Calculated properties

rhombohedral SbScSeTe$_{2}$ (space group R3m); rev-vdW-DF2; cell volume (hexagonal axes, 15 atoms) 430.4 Å³; volume per atom 28.69 Å³
Au4CuSn3 (space group Pmm2); PET-MAD-S 1.6 (machine-learned potential); cell volume 171.9 Å³; number of formula units Z 1; volume per atom 21.48 Å³
trigonal Mn$_{4}$Nb$_{2}$O$_{9}$ (space group P$\bar{3}$c1); DFT (r2SCAN); cell volume 345.9 Å³; number of atoms in the cell 30
FeCoB4 (space group P21/m); DFT-PBE; cell volume 86.88 Å³; number of atoms in the cell 12